monoclinic As₂BiLiO₇ (C2, monoclinic) | r2SCAN | mean electron mass 0.96 m_e
monoclinic C₁₀H₈N₁₂O₂Zn₂ (C2/c, monoclinic) | r2SCAN+rVV10 | mean electron mass 5.80 m_e
MgNiTi2O6 (R3) | r2SCAN+U | mean electron mass 9.10 m_e
monoclinic CrMnO₆Y₂ (P2₁/c, monoclinic) | r2SCAN+U | mean electron mass 3.80 m_e
monoclinic BYF (BaY₂F₈) (C2/m, monoclinic) | r2SCAN | mean electron mass 1.30 m_e
hilgardite-type B₅Ba₂ClO₉ | r2SCAN | mean electron mass 0.78 m_e
hexagonal C₃Ca₃IrN₃ (P6₃/m, hexagonal) | r2SCAN | mean electron mass 0.72 m_e
orthorhombic Br₂H₃I (Cmc2₁, orthorhombic) | r2SCAN+rVV10 | mean electron mass 0.46 m_e